First-principles data

| formula | symmetry | method | remark | result | measured |
|---|---|---|---|---|---|
| K2TaNbO6 (potassium tantalum niobium oxide) | R3m | HSE | - | calculated energy band gap 3.58 eV | KTa0.5Nb0.5O3 (alloy): band gap 3.6 eV |
| Ca4NAsTe | Cmcm | r²SCAN | - | E_form -1.47 eV/atom | - |
| cubic HfO2(111)/trigonal Pr2O2S(0001) | - | r2SCAN+rVV10 with HSE06 band edges | 4f levels left out | valence band lineup (film measured from the substrate) -1.50 eV; conduction band lineup (film measured from the substrate) 0.05 eV | - |
| GaZr4N2S | P-6m2 | r²SCAN | metallic, and in good metals electrons carry most of the heat | electronic thermal conductivity from the Wiedemann–Franz law at 300 K 20 W/mK; B/G 1.80; speed of sound (longitudinal) 6.60 km s⁻¹; vt 3.73 km s⁻¹; Debye-averaged speed of sound 4.14 km s⁻¹; θD 494 K; minimum lattice thermal conductivity 1.3 W/mK | - |